Within DFT (PBEsol), LiNO3 in R-3c is found to have an enthalpy of formation of -1.1 eV per atom. In the lab, it shows a formation enthalpy of -482.3 kJ/mol (trigonal, 298 K).
Within r2SCAN meta-GGA, the potassium zinc phosphide KZn4P3 in R-3m is found to have an enthalpy of formation of -0.4 eV per atom.